Computed values

DFT (r2SCAN) run on tetragonal Cu₂GaAlS₄ (I4̄, tetragonal) finished: hole effective mass mh* in the (001) plane = 1.4 mₑ, hole mass parallel to the c-axis = 0.93 mₑ
DFT (r2SCAN) run on NaTl2AlF6 (R-3m) finished: hole effective mass mh* in the (001) plane = 1.5 mₑ, hole mass parallel to the c-axis = 6.2 mₑ
r2SCAN+U+rVV10 run on monoclinic CsNiMnCl₆ (C2, monoclinic) finished: hole mass along the a-axis = 7.8 mₑ
r2SCAN+rVV10 run on monoclinic PbMgBr₄ (P2/m, monoclinic) finished: hole effective mass at 4° from the c axis = 0.53 mₑ, hole effective mass along the b axis = 1.6 mₑ, m* of holes at 4° from the normal to (100) = 2.2 mₑ
r2SCAN+U run on hexagonal KFe(HPO₃)₂ (P6₃mc, hexagonal) finished: hole effective mass mh* in the (001) plane = 1.4 mₑ
r2SCAN+rVV10 run on C10H6BrNO2 (P-1) finished: m*h (8° off [11̄1̄]) = 2.4 mₑ, hole eff. mass (16° from a) = 4.5 mₑ, m*h (10° off [011̄]) = 17 mₑ
r2SCAN+rVV10 run on monoclinic Rb₂Sc₂USe₆ (C2/m, monoclinic) finished: hole mass along the a-axis = 3.5 mₑ, hole effective mass along the b axis = 5.0 mₑ
r2SCAN+rVV10 run on LaAlTe3 (C2/m) finished: hole effective mass along the b axis = 0.41 mₑ, m* of holes at 15° from the normal to (100) = 0.61 mₑ, hole effective mass at 15° from the c axis = 1.1 mₑ
r2SCAN+U+rVV10 run on tetragonal K₂NiCl₄ (I4/mmm, tetragonal) finished: hole effective mass mh* in the (001) plane = 3.6 mₑ, hole mass parallel to the c-axis = 2.4 mₑ
DFT (r2SCAN) run on RbAgC2 (P4/mmm) finished: hole effective mass mh* in the (001) plane = 3.1 mₑ, hole mass parallel to the c-axis = 0.52 mₑ
r2SCAN+rVV10 run on PuCl4F (I4/m) finished: hole effective mass mh* in the (001) plane = 5.2 mₑ, hole mass parallel to the c-axis = 14 mₑ
r2SCAN+U run on AcCoTcO6 (P312) finished: hole effective mass mh* in the (001) plane = 9.3 mₑ, hole mass parallel to the c-axis = 13 mₑ
DFT (r2SCAN) run on tetragonal CsRb₂ZnH₅ (I4/mcm, tetragonal) finished: hole effective mass mh* in the (001) plane = 1.5 mₑ, hole mass parallel to the c-axis = 0.57 mₑ
r2SCAN+rVV10 run on rhombohedral Rb₂KEuCl₆ (R3̄m, rhombohedral) finished: hole effective mass mh* in the (001) plane = 2.9 mₑ, hole mass parallel to the c-axis = 17 mₑ
r2SCAN+rVV10 run on monoclinic HgPdS₂ (C2/c, monoclinic) finished: hole effective mass along the b axis = 1.3 mₑ, m*h (6° off [101]) = 1.5 mₑ, m*h (10° off [101̄]) = 2.3 mₑ
r2SCAN+U run on monoclinic K₂CaCoF₆ (P2/m, monoclinic) finished: hole mass along the a-axis = 33 mₑ
r2SCAN+U run on tetragonal CaMg₃₀MnO₃₂ (P4/mmm, tetragonal) finished: hole mass parallel to the c-axis = 0.88 mₑ
DFT (r2SCAN) run on orthorhombic RbMnO₄ (rubidium permanganate) (Pnma, orthorhombic) finished: hole effective mass along the b axis = 4.0 mₑ, hole mass parallel to the c-axis = 8.5 mₑ
DFT (r2SCAN) run on NaTi2O2(AsO4) (C2/c) finished: m*h (8° off [101]) = 1.7 mₑ, hole effective mass along the b axis = 2.6 mₑ, hole effective mass at 23° from the c axis = 5.2 mₑ
DFT (r2SCAN) run on 6H-perovskite Ba₃ZnRu₂O₉ finished: hole effective mass mh* in the (001) plane = 8.7 mₑ, hole mass parallel to the c-axis = 3.5 mₑ
r2SCAN+rVV10 run on monoclinic Ag₃ZrBr₇ (Cm, monoclinic) finished: hole effective mass along the b axis = 1.1 mₑ, hole effective mass at 18° from the c axis = 1.4 mₑ, m* of holes at 18° from the normal to (100) = 4.6 mₑ
r2SCAN+rVV10 run on monoclinic Cs₂BaIn₂Br₆ (C2/m, monoclinic) finished: m* of holes at 10° from the normal to (100) = 0.59 mₑ, hole effective mass at 10° from the c axis = 4.7 mₑ, hole effective mass along the b axis = 4.8 mₑ
r2SCAN+rVV10 run on monoclinic C₁₂H₉MnO₃S (P2₁/m, monoclinic) finished: hole effective mass along the b axis = 1.7 mₑ, m*h (19° off [101]) = 7.9 mₑ, m*h (6° off [101̄]) = 8.7 mₑ
r2SCAN+rVV10 run on orthorhombic Cs₅Nb₂S₄Br₉ (Immm, orthorhombic) finished: hole mass along the a-axis = 1.1 mₑ